Boltzmann equation in PBEsol run on LuAsO4 (space group I41/a), temperature: 300, grain: 20 finished: PBEsol-BTE ⟨κ_lat⟩ at 300 K = 8.52 W/(m K), lattice thermal conductivity along the least conductive direction at 300 K (BTE, PBEsol) = 6.43 W/(m K), max/min anisotropy ratio of κ_lat at 300 K from Boltzmann transport calculations using the PBEsol functional = 1.49, mean frequency-normalised phonon broadening at 300 K from Boltzmann transport with the PBEsol functional = 1.19 %, ratio of off-diagonal to total phonon thermal conductivity at 300 K in a PBEsol BTE calculation = 2.72 %, directionally averaged κL at 300 K for 20 nm grains from the PBEsol phonon BTE = 3.36 W/(m K)
Boltzmann equation in PBEsol run on potassium nickel(IV) periodate (space group P312, no. 149), temperature: 300, grain: 50 finished: PBEsol-BTE ⟨κ_lat⟩ at 300 K = 7.48 W/(m K), lattice thermal conductivity along the least conductive direction at 300 K (BTE, PBEsol) = 1.26 W/(m K), max/min anisotropy ratio of κ_lat at 300 K from Boltzmann transport calculations using the PBEsol functional = 8.39, mean frequency-normalised phonon broadening at 300 K from Boltzmann transport with the PBEsol functional = 1.10 %, ratio of off-diagonal to total phonon thermal conductivity at 300 K in a PBEsol BTE calculation = 1.80 %, directionally averaged κL at 300 K for 50 nm grains from the PBEsol phonon BTE = 4.71 W/(m K)